DFT results

| Formula | Space group | Functional | Result |
|---|---|---|---|
| Ba2LuIrO6 | Fm-3m | r2SCAN | highest NQR line (O) 1.36 MHz |
| Cs2PbGeCl6 | Fm-3m | r²SCAN+rVV10 | highest NQR line (Cl) 10.3 MHz |